r2SCAN predicts that Heusler HoPd₂Pb has a unit cell volume (16 atoms) of 316.6 Å³.
MACE-MPA-0 (machine-learned potential) predicts that La1 O6 Sr2 Ta1 (space group #148) has a unit cell volume (hexagonal axes, 30 atoms) of 468.4 Å³.
PBEsol predicts that Ag5 Br1 Co2 S4 (space group #44) has a unit cell volume (Z = 2) of 428.7 Å³.
r2SCAN gives cesium lithium tungstate (space group #173) a unit cell volume (42 atoms) of 848.8 Å³.
SevenNet-0 (machine-learned potential) gives Ga1 Ni6 Ta1 (space group #123) a unit cell volume of 94.74 Å³ and a number of atoms in the cell of 8.
r²SCAN+rVV10 gives LiBeAs (space group P4/nmm) a unit cell volume (Z = 2) of 85.80 Å³.
B3LYP predicts that La16Bi15GaO48 (space group R3) has a unit cell volume (hexagonal axes, Z = 3) of 4826 Å³.
PET-MAD-S 1.6 (machine-learned potential) gives Ir1 Rh1 Ti2 (space group #63) a unit cell volume of 245.7 Å³, a number of formula units Z of 4 and a volume per atom of 15.35 Å³.
r²SCAN+rVV10 predicts that CdSc2O4 (space group Fd-3m) has a unit cell volume of 722.4 Å³ and a number of atoms in the cell of 56.
HSE06 gives Ag4InGa3Sb4 (space group Pm) a unit cell volume of 266.9 Å³, a number of atoms in the cell of 12 and a volume per atom of 22.24 Å³.
r2SCAN predicts that Li2 Na2 Nb1 Ta3 Te8 (space group #8) has a unit cell volume of 768.2 Å³ and a number of formula units Z of 2.
AM05 gives Br6 I1 Rb1 (space group #166) a unit cell volume (hexagonal axes) of 945.0 Å³ and a number of formula units Z of 3.
PBE predicts that B1 Ho1 Ir3 (space group #221) has a unit cell volume (5 atoms) of 74.75 Å³.
HSE06 gives charge-disproportionated calcium ferrate(IV) a unit cell volume of 212.0 Å³, a number of atoms in the cell of 20 and a volume per atom of 10.60 Å³.
MACE-MPA-0 (machine-learned potential) gives O6 Pb2 Sn1 Ti1 (space group #225) a unit cell volume of 530.6 Å³ and a number of atoms in the cell of 40.
HSE06 predicts that SrGe2Se3 (space group Immm) has a unit cell volume of 303.8 Å³, a number of atoms in the cell of 12 and a volume per atom of 25.32 Å³.
r2SCAN predicts that Co1 Ir1 Ni2 (space group #8) has a unit cell volume of 93.84 Å³ and a number of atoms in the cell of 8.
PBE+D3(BJ) predicts that chalcopyrite CuAlSe2 (space group I-42d) has a unit cell volume (Z = 4) of 343.7 Å³.
SCAN+rVV10 gives Ba1 Ca1 O8 S2 (space group #148) a unit cell volume (hexagonal axes) of 488.3 Å³ and a number of formula units Z of 3.
r2SCAN gives Hg1 Pb4 Se5 (space group #12) a unit cell volume (20 atoms) of 568.0 Å³.
rev-vdW-DF2 gives Si6 V1 W2 (space group #71) a unit cell volume (Z = 2) of 241.7 Å³.
PET-OMat-S (machine-learned potential) gives B2 Fe1 Ni1 (space group #38) a unit cell volume of 63.63 Å³ and a number of formula units Z of 2.
r2SCAN gives Al1 Hf1 Nb2 (space group #123) a unit cell volume (Z = 1) of 73.61 Å³.
PBE predicts that B1 O4 Si1 Tl1 (space group #148) has a unit cell volume (hexagonal axes, Z = 6) of 673.7 Å³.
GFN1-xTB (tight binding) gives Ge1 Si9 (space group #82) a unit cell volume (20 atoms) of 444.5 Å³.
r2SCAN gives MgBeF4 (space group Cmcm) a unit cell volume of 252.7 Å³, a number of atoms in the cell of 24 and a volume per atom of 10.53 Å³.
PET-MAD-S 1.6+D3(BJ) (machine-learned potential) gives BaLaTe2F (space group P4/nmm) a unit cell volume (Z = 2) of 326.2 Å³ and a volume per atom of 32.62 Å³.
r2SCAN gives niobium arsenide (space group #194) a unit cell volume (Z = 2) of 70.21 Å³.
MACE-MPA-0 (machine-learned potential) gives Ba1 Ca3 O4 (space group #65) a unit cell volume of 257.6 Å³ and a number of formula units Z of 2.
bond-order (force field) predicts that wurtzite cadmium selenide (space group #186) has a unit cell volume (Z = 2) of 110.5 Å³.
vdW-DF3-opt2 predicts that CsAuS (space group Cmcm) has a unit cell volume (12 atoms) of 390.3 Å³.
HSE06 predicts that Ag2 Hf1 S2 Se1 (space group #12) has a unit cell volume of 555.7 Å³, a number of atoms in the cell of 24 and a volume per atom of 23.15 Å³.